Calculated properties

HSE06+SOC gives Mg0.1875Zn0.8125O/ZnO on GaN(10−10) (remark: this method failed a lab check: barrier for holes) a VBO (Mg₀.₁₈₇₅Zn₀.₈₁₂₅O relative to ZnO) of -0.139 eV. a dielectric-dependent hybrid+SOC gives β-AlGaO3/β-Al0.5Ga1.5O3 on β-Al0.5Ga1.5O3(−201) (remark: this method failed a lab check: barrier for holes) a VBO (β-AlGaO₃ relative to β-Al₀.₅Ga₁.₅O₃) of -0.166 eV. a dielectric-dependent hybrid+SOC predicts that the calcium zirconate–potassium niobate heterointerface (substrate: KNbO₃(001)) has a VBO (CaZrO₃ relative to KNbO₃) of -0.516 eV, a theoretical energy gap of CaZrO₃ of 6.171 eV and a theoretical energy gap of KNbO₃ of 2.889 eV. a dielectric-dependent hybrid+SOC predicts that the lead metastannate–barium titanate heterointerface (substrate: BaTiO₃(001)) has a VBO (PbSnO₃ relative to BaTiO₃) of 0.212 eV, a theoretical energy gap of PbSnO₃ of 3.181 eV and a theoretical energy gap of BaTiO₃ of 3.187 eV. a dielectric-dependent hybrid+SOC gives the β-In₀.₂₅Al₀.₇₅GaO₃–β-Ga₂O₃ heterointerface (substrate: β-Al₀.₇₅Ga₁.₂₅O₃(010)) (remark: this method failed a lab check: barrier for holes) a VBO (β-In0.25Al0.75GaO3 relative to β-Ga2O3) of 0.075 eV. a dielectric-dependent hybrid+SOC predicts that SrSn0.5Ge0.5O3/Ba0.5Ca0.5TiO3 on SrTiO3(001) has a VBO (SrSn₀.₅Ge₀.₅O₃ relative to Ba₀.₅Ca₀.₅TiO₃) of -0.592 eV, a theoretical energy gap of SrSn₀.₅Ge₀.₅O₃ of 3.651 eV and a theoretical energy gap of Ba₀.₅Ca₀.₅TiO₃ of 3.390 eV.